First-principles data

PBEsol+DMFT run on CuCN2 (copper(II) cyanamide) in Cmcm, #63, (100) slab, 7.4 Å thin film finished: γ = 4.040 mJ/(mol K²)
PBEsol+DMFT run on Ga2ZnTi in P4/mmm, #123 finished: γ = 2.952 mJ/(mol K²)
PBEsol+DMFT run on AlNi7 in I4/mmm, #139 finished: γ = 81.52 mJ/(mol K²)
PBEsol+DMFT run on AlAuMo in I4mm, #107 finished: γ = 4.176 mJ/(mol K²)
PBEsol+DMFT run on SnGaPd in R3m, #160 finished: γ = 2.724 mJ/(mol K²)
PBEsol+DMFT run on ordered RhGa0.25Al0.75 in P4/mmm, #123 finished: γ = 1.440 mJ/(mol K²)
PBEsol+DMFT run on MoNb4 in I4/m, #87 finished: γ = 15.580 mJ/(mol K²)
PBEsol+DMFT run on AlB2-type NbB2 in P6/mmm finished: γ = 2.616 mJ/(mol K²); vs measured: Sommerfeld coefficient 2.361 mJ/(mol K²)
PBEsol+DMFT run on NbHf2C3 in P-3m1, #164 finished: γ = 3.882 mJ/(mol K²)
PBEsol+DMFT run on WRuIr2 in Ama2 finished: γ = 3.940 mJ/(mol K²)
PBEsol+DMFT run on Ir2FeCr5N2 in I4/mmm, #139 finished: γ = 67.76 mJ/(mol K²)
PBEsol+DMFT run on PdCoTi4 in P4/mmm, #123 finished: γ = 18.018 mJ/(mol K²)
PBEsol+DMFT run on Ni2LaAs2 in P-3m1, #164, lattice parameters set to SrNi2As2 values finished: γ = 9.505 mJ/(mol K²)
PBEsol+DMFT run on ScNbGe, (001) film, about 7 Å thick (on the ordered crystal's own axes) finished: γ = 6.927 mJ/(mol K²)
PBEsol+DMFT run on WMo2Ge6 in Fmmm, (100) surface, 4.7 Å film finished: γ = 15.984 mJ/(mol K²)
PBEsol+DMFT run on PtZnCo7 in Imm2 finished: γ = 148.32 mJ/(mol K²)